Calculated properties

compound, space group, theory, result
Ti2Pd9Te, P4/mmm, r2SCAN meta-GGA, titanium electric field gradient (V_zz) -0.06 ×10²¹ V/m²; Ti quadrupolar asymmetry parameter η_Q 0.00; abs(C_Q) for Ti 0.359 MHz; position of the highest-frequency peak in the titanium NQR spectrum 0.077 MHz
LiBi3O4Br2, Amm2, r2SCAN meta-GGA, lithium electric field gradient (V_zz) 0.29 ×10²¹ V/m²; Li quadrupolar asymmetry parameter η_Q 0.02; abs(C_Q) for Li 0.277 MHz; position of the highest-frequency peak in the lithium NQR spectrum 0.139 MHz; oxygen electric field gradient (V_zz) -5.77 ×10²¹ V/m²; O quadrupolar asymmetry parameter η_Q 0.15
KTe3O6F, R-3, r2SCAN meta-GGA, fluorine electric field gradient (V_zz) -5.29 ×10²¹ V/m²; F quadrupolar asymmetry parameter η_Q 0.00
BaIrSnGe, P4/nmm, r2SCAN meta-GGA, germanium electric field gradient (V_zz) -2.65 ×10²¹ V/m²; Ge quadrupolar asymmetry parameter η_Q 0.00; abs(C_Q) for Ge 12.5 MHz; position of the highest-frequency peak in the germanium NQR spectrum 2.09 MHz
RbPdVS4, I4/mcm, r2SCAN+rVV10, rubidium electric field gradient (V_zz) 2.97 ×10²¹ V/m²; Rb quadrupolar asymmetry parameter η_Q 0.00; abs(C_Q) for Rb 9.58 MHz; position of the highest-frequency peak in the rubidium NQR spectrum 4.79 MHz; vanadium electric field gradient (V_zz) 0.118 ×10²¹ V/m²; V quadrupolar asymmetry parameter η_Q 0.00
LiAlP2S6, C2/c, r2SCAN+rVV10, lithium electric field gradient (V_zz) -0.029 ×10²¹ V/m²; Li quadrupolar asymmetry parameter η_Q 0.11; abs(C_Q) for Li 0.028 MHz; position of the highest-frequency peak in the lithium NQR spectrum 0.014 MHz; aluminum electric field gradient (V_zz) 0.162 ×10²¹ V/m²; Al quadrupolar asymmetry parameter η_Q 0.54
Cs3CdIn3Br8, R-3m, r2SCAN+rVV10, cesium electric field gradient (V_zz) 6.25 ×10²¹ V/m²; Cs quadrupolar asymmetry parameter η_Q 0.60; abs(C_Q) for Cs 0.518 MHz; position of the highest-frequency peak in the cesium NQR spectrum 0.107 MHz; cadmium electric field gradient (V_zz) -0.48 ×10²¹ V/m²; Cd quadrupolar asymmetry parameter η_Q 0.00
ScZr4N5, I4/m, r2SCAN meta-GGA, scandium electric field gradient (V_zz) 0.47 ×10²¹ V/m²; Sc quadrupolar asymmetry parameter η_Q 0.00; abs(C_Q) for Sc 2.51 MHz; position of the highest-frequency peak in the scandium NQR spectrum 0.538 MHz; zirconium electric field gradient (V_zz) -0.64 ×10²¹ V/m²; Zr quadrupolar asymmetry parameter η_Q 0.59
KBa4Bi3O, I4/mcm, r2SCAN+rVV10, potassium electric field gradient (V_zz) 1.84 ×10²¹ V/m²; K quadrupolar asymmetry parameter η_Q 0.00; abs(C_Q) for K 2.69 MHz; position of the highest-frequency peak in the potassium NQR spectrum 1.34 MHz; barium electric field gradient (V_zz) -8.48 ×10²¹ V/m²; Ba quadrupolar asymmetry parameter η_Q 0.89
YSc4Si4, P212121, r2SCAN meta-GGA, yttrium electric field gradient (V_zz) 4.32 ×10²¹ V/m²; Y quadrupolar asymmetry parameter η_Q 0.21
Ag5BiSe5, C2/m, r2SCAN meta-GGA, bismuth electric field gradient (V_zz) 11.4 ×10²¹ V/m²; Bi quadrupolar asymmetry parameter η_Q 0.97; abs(C_Q) for Bi 116 MHz; position of the highest-frequency peak in the bismuth NQR spectrum 17.8 MHz
Sr6Sn2N, P-3m1, r2SCAN meta-GGA, nitrogen electric field gradient (V_zz) 0.80 ×10²¹ V/m²; N quadrupolar asymmetry parameter η_Q 0.00; abs(C_Q) for N 0.397 MHz; position of the highest-frequency peak in the nitrogen NQR spectrum 0.298 MHz
FrCo5Se8, C2/m, r2SCAN meta-GGA, francium electric field gradient (V_zz) 17.3 ×10²¹ V/m²; Fr quadrupolar asymmetry parameter η_Q 0.86
Rb3ScTh2Te6, C2/m, r2SCAN+rVV10, scandium electric field gradient (V_zz) -0.87 ×10²¹ V/m²; Sc quadrupolar asymmetry parameter η_Q 0.02; abs(C_Q) for Sc 4.62 MHz; position of the highest-frequency peak in the scandium NQR spectrum 0.990 MHz; thorium electric field gradient (V_zz) 1.43 ×10²¹ V/m²; Th quadrupolar asymmetry parameter η_Q 0.02
YNiAl6, P4/mmm, r2SCAN meta-GGA, yttrium electric field gradient (V_zz) 5.51 ×10²¹ V/m²; Y quadrupolar asymmetry parameter η_Q 0.00; nickel electric field gradient (V_zz) 0.90 ×10²¹ V/m²; Ni quadrupolar asymmetry parameter η_Q 0.00; abs(C_Q) for Ni 3.51 MHz; position of the highest-frequency peak in the nickel NQR spectrum 1.75 MHz
Ti2Si, P63/mmc, r2SCAN meta-GGA, silicon electric field gradient (V_zz) 1.36 ×10²¹ V/m²; Si quadrupolar asymmetry parameter η_Q 0.00
nowackiite (Cu6Zn3As4S12), -, r2SCAN meta-GGA, zinc electric field gradient (V_zz) -1.36 ×10²¹ V/m²; Zn quadrupolar asymmetry parameter η_Q 0.18; abs(C_Q) for Zn 4.00 MHz; position of the highest-frequency peak in the zinc NQR spectrum 1.19 MHz
Ca2ZnGe3, Pmm2, r2SCAN meta-GGA, zinc electric field gradient (V_zz) 4.49 ×10²¹ V/m²; Zn quadrupolar asymmetry parameter η_Q 0.28; abs(C_Q) for Zn 13.3 MHz; position of the highest-frequency peak in the zinc NQR spectrum 3.92 MHz
K2CoBr2Cl4, C2/m, r2SCAN+U+rVV10, chlorine electric field gradient (V_zz) 20.8 ×10²¹ V/m²; Cl quadrupolar asymmetry parameter η_Q 0.10; abs(C_Q) for Cl 41.1 MHz; position of the highest-frequency peak in the chlorine NQR spectrum 20.6 MHz
YCuSnTeSe2, Cmcm, r2SCAN+rVV10, tin electric field gradient (V_zz) 4.05 ×10²¹ V/m²; Sn quadrupolar asymmetry parameter η_Q 0.37; tellurium electric field gradient (V_zz) -18.4 ×10²¹ V/m²; Te quadrupolar asymmetry parameter η_Q 0.51; selenium electric field gradient (V_zz) 6.86 ×10²¹ V/m²; Se quadrupolar asymmetry parameter η_Q 0.58
scheelite-type ErCrO4, -, r2SCAN+U, chromium electric field gradient (V_zz) -4.14 ×10²¹ V/m²; Cr quadrupolar asymmetry parameter η_Q 0.00; abs(C_Q) for Cr 15.0 MHz; position of the highest-frequency peak in the chromium NQR spectrum 7.51 MHz; oxygen electric field gradient (V_zz) 5.27 ×10²¹ V/m²; O quadrupolar asymmetry parameter η_Q 0.68
CuNi2Se4, Cmmm, r2SCAN meta-GGA, copper electric field gradient (V_zz) -0.95 ×10²¹ V/m²; Cu quadrupolar asymmetry parameter η_Q 0.47; abs(C_Q) for Cu 5.06 MHz; position of the highest-frequency peak in the copper NQR spectrum 2.62 MHz
Ba2CuSb2, C2/m, r2SCAN+rVV10, copper electric field gradient (V_zz) 6.57 ×10²¹ V/m²; Cu quadrupolar asymmetry parameter η_Q 0.32; abs(C_Q) for Cu 34.9 MHz; position of the highest-frequency peak in the copper NQR spectrum 17.8 MHz
CuMnIn2Te4, I-42m, r2SCAN+rVV10, tellurium electric field gradient (V_zz) -20.0 ×10²¹ V/m²; Te quadrupolar asymmetry parameter η_Q 0.68
Sc11Ni4Ga9, Cmmm, r2SCAN meta-GGA, nickel electric field gradient (V_zz) 5.58 ×10²¹ V/m²; Ni quadrupolar asymmetry parameter η_Q 0.74; abs(C_Q) for Ni 21.9 MHz; position of the highest-frequency peak in the nickel NQR spectrum 11.9 MHz
Ba2IrInN, P4/mmm, r2SCAN+rVV10, barium electric field gradient (V_zz) -17.6 ×10²¹ V/m²; Ba quadrupolar asymmetry parameter η_Q 0.31; abs(C_Q) for Ba 100 MHz; position of the highest-frequency peak in the barium NQR spectrum 50.9 MHz
SbAsP2, R3m, r2SCAN+rVV10, antimony electric field gradient (V_zz) -16.0 ×10²¹ V/m²; Sb quadrupolar asymmetry parameter η_Q 0.00; abs(C_Q) for Sb 210 MHz; position of the highest-frequency peak in the antimony NQR spectrum 62.9 MHz; arsenic electric field gradient (V_zz) -11.9 ×10²¹ V/m²; As quadrupolar asymmetry parameter η_Q 0.00
sternbergite (AgFe2S3), Cmce, r2SCAN meta-GGA, silver electric field gradient (V_zz) -6.37 ×10²¹ V/m²; Ag quadrupolar asymmetry parameter η_Q 0.11; iron electric field gradient (V_zz) 5.43 ×10²¹ V/m²; Fe quadrupolar asymmetry parameter η_Q 0.17
La2(CN2)3, R-3c, r2SCAN meta-GGA, nitrogen electric field gradient (V_zz) 1.22 ×10²¹ V/m²; N quadrupolar asymmetry parameter η_Q 0.37; abs(C_Q) for N 0.605 MHz; position of the highest-frequency peak in the nitrogen NQR spectrum 0.510 MHz
AlAsS3, C2/m, r2SCAN+rVV10, aluminum electric field gradient (V_zz) 1.42 ×10²¹ V/m²; Al quadrupolar asymmetry parameter η_Q 0.04; abs(C_Q) for Al 5.03 MHz; position of the highest-frequency peak in the aluminum NQR spectrum 1.51 MHz; arsenic electric field gradient (V_zz) -17.6 ×10²¹ V/m²; As quadrupolar asymmetry parameter η_Q 0.13
Zr2Cu2SnSiAs2, P-4m2, r2SCAN meta-GGA, silicon electric field gradient (V_zz) -4.03 ×10²¹ V/m²; Si quadrupolar asymmetry parameter η_Q 0.00; arsenic electric field gradient (V_zz) 8.27 ×10²¹ V/m²; As quadrupolar asymmetry parameter η_Q 0.02; abs(C_Q) for As 62.2 MHz; position of the highest-frequency peak in the arsenic NQR spectrum 31.1 MHz
CeMnSi, P4/nmm, r2SCAN meta-GGA, manganese electric field gradient (V_zz) -0.51 ×10²¹ V/m²; Mn quadrupolar asymmetry parameter η_Q 0.57; abs(C_Q) for Mn 4.11 MHz; position of the highest-frequency peak in the manganese NQR spectrum 1.17 MHz; silicon electric field gradient (V_zz) 0.93 ×10²¹ V/m²; Si quadrupolar asymmetry parameter η_Q 0.05